DFT results

compound	space group	system	theory	remark	result
2H-MoSe2	P63/mmc	Y substituting for Mo, 1 in 8	r2SCAN+D3(BJ)-ATM	doubtful: the moment doesn't fit the electron count, so bands are partly filled on this k-mesh	theoretical gap between the highest occupied and lowest unoccupied levels 0.000 eV
C11H6F5NO2	P-1	-	r2SCAN+rVV10	-	energy above hull (E_hull) 263 meV atom⁻¹; cohesive energy of the solid 5.18 eV per atom; density 1.83 g/cm³
RbCmCl4	P-1	-	r2SCAN+rVV10	-	VBM-referenced center of mass of the occupied Cl 3p partial DOS -1.32 eV
BiIn8Ca2	P4/mmm	-	r²SCAN	-	plasma energy ħω_p 5.21 eV; root-mean-square Fermi velocity 7.67 ×10⁵ m/s; product of electrical resistivity ρ and carrier mean free path λ 14.8 ×10⁻¹⁶ Ω m²; minimum plasma frequency 5.06 eV; largest principal plasma frequency 5.51 eV; figure of merit ρλ along the optimal transport axis 13.1 ×10⁻¹⁶ Ω m²